[DFT-r2SCAN] Hf5NbZn4 (P4/mmm): energy above the ground-state hull = 34 meV/atom, E_coh per atom = 4.59 eV atom⁻¹, density of states at the Fermi energy = 0.67 per eV per atom, bare electronic specific heat coefficient γ = 15.9 mJ/(mol K²), D_calc = 11.35 g/cc, SOC-corrected formation energy = -0.176 eV atom⁻¹
[PBEsol+DMFT] (0 0 1) MgTi4O8 surface (F-43m), film thickness 8.4 Å: electronic heat capacity coefficient = 25.77 mJ/(mol K²)
[r2SCAN+U] ZnMnTeO6 (P-31c): S_vib at 50 K = 8.1 J/(mol K), S_vib at 100 K = 33.3 J/(mol K), S_vib at 200 K = 92.7 J/(mol K), S_vib at 298 K = 148.5 J/(mol K), S_vib at 600 K = 278.1 J/(mol K), S_vib at 1000 K = 386.1 J/(mol K)
[PBEsol+DMFT] ZrTi2CuO (I4/mcm), in the unit cell of ZrTi2PdO: electronic heat capacity coefficient = 15.095 mJ/(mol K²)
[r2SCAN, harmonic] zinc cyanamide (ZnCN2) (I-42d): r2SCAN first phonon gap ω_top/ω_bottom (no gap = 1) = 1.21, zero-point vibrational energy (ZPVE) from the r2SCAN meta-GGA = 105.2 meV/atom, phonon entropy at 298 K calculated with r2SCAN = 74.0 J/(mol K)
[a learned potential, quasi-harmonic to first order, at constant pressure, on a structure that the potential relaxed and DFT didn't] Ba2SrMoO6 (P21/c): Cp at 300 K (MLIP) = 208 J/(mol K)
[PBEsol+DMFT] YNi4Sn (Cmmm): electronic heat capacity coefficient = 15.972 mJ/(mol K²)
[DFT-r2SCAN] strontianite (strontium carbonate) (SrCO3): S_vib at 50 K = 7.0 J/(mol K), S_vib at 100 K = 28.0 J/(mol K), S_vib at 200 K = 68.0 J/(mol K), S_vib at 298 K = 98.0 J/(mol K), S_vib at 600 K = 163.0 J/(mol K), S_vib at 1000 K = 219.0 J/(mol K) [experimental value: standard entropy 97.1 J/(mol K) (orthorhombic, 298 K)]
[DFT-r2SCAN] BaCrCoP2 (I-4m2): energy above the ground-state hull = 0.0 meV/atom, E_coh per atom = 4.26 eV atom⁻¹, density of states at the Fermi energy = 0.40 per eV per atom, bare electronic specific heat coefficient γ = 4.75 mJ/(mol K²), D_calc = 5.34 g/cc
[PBEsol+DMFT] MgMo2Si2 (P4/mbm): electronic heat capacity coefficient = 2.430 mJ/(mol K²)
[DFT-r2SCAN] ordered Hf1.5Zr0.5BiP (P3m1): energy above the ground-state hull = 0.0 meV/atom, E_coh per atom = 5.48 eV atom⁻¹, density of states at the Fermi energy = 0.24 per eV per atom, bare electronic specific heat coefficient γ = 2.24 mJ/(mol K²), D_calc = 10.71 g/cc, SOC-corrected formation energy = -0.958 eV atom⁻¹
[DFT-r2SCAN] Sc3Rh4Ga8 (Fm-3m): energy above the ground-state hull = 36 meV/atom, E_coh per atom = 4.53 eV atom⁻¹, density of states at the Fermi energy = 0.37 per eV per atom, bare electronic specific heat coefficient γ = 13.1 mJ/(mol K²), D_calc = 7.80 g/cc
[PBEsol+DMFT] AuAgCo6In4 (P3m1): electronic heat capacity coefficient = 44.32 mJ/(mol K²)
[r2SCAN+rVV10] niobium pentafluoride (NbF5) (Pmc21): CV,m at 50 K = 36.6 J/(mol K), CV,m at 100 K = 69.0 J/(mol K), CV,m at 200 K = 102.6 J/(mol K), CV,m at 298 K = 120.0 J/(mol K), CV,m at 600 K = 139.8 J/(mol K), CV,m at 1000 K = 145.8 J/(mol K) [experimental value: NbF5 (C2/m): heat capacity 134.7 J/(mol K) (298 K)]
[PBEsol+DMFT] CaAuNiGe2 (I-4m2): electronic heat capacity coefficient = 7.675 mJ/(mol K²)
[DFT-r2SCAN] Sr3AgSi2 (Pnma): energy above the ground-state hull = 84 meV/atom, E_coh per atom = 3.31 eV atom⁻¹, density of states at the Fermi energy = 0.69 per eV per atom, bare electronic specific heat coefficient γ = 9.72 mJ/(mol K²), D_calc = 3.93 g/cc